Nb₁₄FePt in P4/mmm, no. 123; r²SCAN; on-site magnetic moment m_Fe 2.35 μ_B
FePd₉Sn₂ in P4/mmm, no. 123; r²SCAN; on-site magnetic moment m_Fe 3.63 μ_B
ordered Mn₂Se₂.₅S₀.₅ in C2/m, no. 12; r²SCAN; on-site magnetic moment m_S 0.03 μ_B
RhPdPt₂ in P4/mmm, no. 123; r²SCAN; on-site magnetic moment m_Rh 1.10 μ_B; on-site magnetic moment m_Pd 0.32 μ_B; on-site magnetic moment m_Pt 0.39 μ_B
NiTcF₆ in R3̄, no. 148; r2SCAN+U; on-site magnetic moment m_Ni -1.74 μ_B; on-site magnetic moment m_Tc 1.72 μ_B; on-site magnetic moment m_F 0.04 μ_B
BaPu(BO₃)₂ in R3̄, no. 148; r²SCAN; on-site magnetic moment m_Pu 3.61 μ_B
EuMgRh in P6̄2m, no. 189; r²SCAN; on-site magnetic moment m_Eu 6.72 μ_B
inverse Heusler Mn2CoSi in F-43m; r²SCAN; on-site magnetic moment m_Co 1.32 μ_B; on-site magnetic moment m_Si 0.04 μ_B